DFT results

r²SCAN run on AsGa5P2Sb2 (space group R3m) finished: volume of the conventional unit cell (hexagonal axes) = 722.3 Å³, number of atoms in the cell = 30
PET-OMAD-S (machine-learned potential) run on Al3CN2Zr6 (space group C2/m) finished: conventional cell volume (24 atoms) = 392.4 Å³
PET-MAD-S 1.6+D3(BJ) (machine-learned potential) run on Br4Cl2LuY (space group C2) finished: unit cell volume (16 atoms) = 528.6 Å³, volume per atom = 33.04 Å³
PBE+D3(BJ) run on 1T-Se2Sn finished: unit cell volume = 76.46 Å³, number of formula units Z = 1
r2SCAN+rVV10 run on C4H12BrP (space group P6_3mc) finished: unit cell volume (Z = 2) = 406.1 Å³
r²SCAN run on CoPd3 (space group R-3m) finished: unit cell volume (hexagonal axes, 12 atoms) = 168.7 Å³
r²SCAN run on Ag4AsSb3Se4 (space group Pm) finished: unit cell volume (12 atoms) = 342.1 Å³
r2SCAN+rVV10 run on C12H17NO4 (space group C2/c) finished: unit cell volume (Z = 4) = 1172 Å³
PBE+D3(BJ) run on Ag4ClI3 (space group P3m1) finished: cell volume V = 234.7 Å³, number of formula units Z = 1
PBE run on Ag3Bi2SbS6 (space group P-3m1) finished: volume of the unit cell (12 atoms) = 266.0 Å³
r2SCAN+D3(BJ) run on SrYAl2Ga2 (space group Imm2) finished: unit cell volume = 248.4 Å³, number of atoms in the cell = 12
r²SCAN run on FrSe2Y (space group R-3m) finished: cell volume V (hexagonal axes, Z = 3) = 401.4 Å³
r²SCAN run on K3MnSe4 (space group I-43m) finished: volume of the conventional unit cell = 495.5 Å³, number of formula units Z = 2
r2SCAN+U run on FeMnO5P (space group C2/c) finished: cell volume V (Z = 4) = 367.0 Å³
r2SCAN+rVV10 run on GeV2S7 (space group P-3m1) finished: cell volume V = 181.7 Å³, number of formula units Z = 1
PBE run on PbPtF6 (space group R-3m) finished: volume of the conventional unit cell (hexagonal axes) = 347.5 Å³, number of formula units Z = 3
r2SCAN+rVV10 run on Cs5Pd7Sc5Te19 (space group P3m1) finished: cell volume V = 1062 Å³, number of atoms in the cell = 36, volume per atom = 29.51 Å³
r2SCAN+rVV10 run on PtCu2Au7AlO2 (space group P3m1) finished: cell volume (Z = 1) = 187.3 Å³
r²SCAN run on BaPbTi2O6 (space group R3m) finished: volume of the unit cell (hexagonal axes) = 383.5 Å³, number of formula units Z = 3, volume per atom = 12.78 Å³
r²SCAN run on As4GaIn3 (space group P3m1) finished: unit cell volume = 216.7 Å³, number of atoms in the cell = 8
r2SCAN+D3(BJ)-ATM run on S3Se3SiSn2 (space group P3m1) finished: unit-cell volume = 209.7 Å³, number of atoms in the cell = 9
r²SCAN run on Cu7SrZn5 (space group Imm2) finished: conventional cell volume = 375.2 Å³, number of atoms in the cell = 26
r²SCAN run on Er3Pt2Si3 (space group Cmcm) finished: cell volume = 607.4 Å³, number of atoms in the cell = 32
LAK run on Mg2SeTe2Zn (space group I-4m2) finished: cell volume (Z = 2) = 364.5 Å³, volume per atom = 30.37 Å³
PBEsol run on AlGaP2 (space group P-4m2) finished: conventional cell volume = 81.20 Å³, number of formula units Z = 1
r²SCAN run on RbK3Lu3HfO7N (space group Pmn21) finished: unit-cell volume (32 atoms) = 490.9 Å³
HSE06 run on Ag2La (space group I4/mmm) finished: unit cell volume = 147.4 Å³, number of atoms in the cell = 6
SevenNet-0 (machine-learned potential) run on HfN4Ti4 (space group I4/m) finished: conventional cell volume (18 atoms) = 199.3 Å³
LDA run on AsF5KORb (space group Imm2) finished: cell volume V (Z = 2) = 266.0 Å³
MACE-MPA-0 (machine-learned potential) run on CsHNaP (space group P3m1) finished: unit cell volume = 110.5 Å³, number of formula units Z = 1
SevenNet-0 (machine-learned potential) run on ZrCoSi3 (space group Cmmm) finished: unit-cell volume (20 atoms) = 300.8 Å³
r²SCAN run on FeCoSi2 (space group P21) finished: cell volume V (Z = 2) = 85.60 Å³